{"formula": "Pt5Cd3", "sg": "Pmmm", "xc": "DFT (r2SCAN)", "unit cell volume [Å³]": 132.3, "number of atoms in the cell": 8}
{"formula": "WSiC2", "sg": "P3m1", "xc": "DFT-PBEsol", "unit cell volume [Å³]": 46.10, "number of formula units Z": 1, "volume per atom [Å³]": 11.53}
{"formula": "YCa8", "sg": "I4/mmm", "xc": "DFT-PBEsol", "unit cell volume [Å³]": 707.9, "number of atoms in the cell": 18, "volume per atom [Å³]": 39.33}
{"formula": "SnHgSrBa", "sg": "P4/nmm", "xc": "r2SCANh", "unit cell volume (8 atoms) [Å³]": 280.6}
{"formula": "Nb3LaO9", "sg": "Pna2_1", "xc": "HSEsol", "unit cell volume (Z = 4) [Å³]": 614.6}
{"formula": "AgPb3", "sg": "P63/mmc", "xc": "MACE-MPA-0 (machine-learned potential)", "unit cell volume (8 atoms) [Å³]": 227.5, "volume per atom [Å³]": 28.44}
{"formula": "Mo2Ti2C3N", "sg": "R-3m", "xc": "vdW-DF2", "unit cell volume (hexagonal axes, 24 atoms) [Å³]": 257.9}
{"formula": "LiMn2Cl6", "sg": "Fdd2", "xc": "r2SCAN+U", "unit cell volume (72 atoms) [Å³]": 1670}
{"formula": "Hf2RuRh", "sg": "Fm-3m", "xc": "r2SCAN+rVV10+SOC", "unit cell volume (Z = 4) [Å³]": 269.0, "volume per atom [Å³]": 16.81}
{"formula": "CrAs2 (chromium diarsenide)", "sg": "P6_3/mmc", "xc": "DFT-PBEsol", "unit cell volume (6 atoms) [Å³]": 100.5, "volume per atom [Å³]": 16.74}
{"formula": "beta-brass (ZnCu)", "xc": "DFT (r2SCAN)", "unit cell volume (Z = 1) [Å³]": 24.98}
{"formula": "Co3CuBe2Si2", "sg": "P-4m2", "xc": "DFT (r2SCAN)", "unit cell volume (8 atoms) [Å³]": 78.56}